Crystal & Space group & System & Method & Magnetic ions' share of the states at the poorer edge of the gap by DMFT, taken as 0 if there is no gap or a wide band sets it [%] \\
\hline
hexagonal ThFe$_3$Ni$_2$ & P6/mmm, hexagonal & double counting: fixed, kelvin: 600 & PBEsol+DMFT at 600 K with a fixed double counting & 0.0 \\
orthorhombic PbFe$_2$O$_4$ & Ama2, orthorhombic & double counting: following, kelvin: 600 & PBEsol+DMFT at 600 K & 42 \\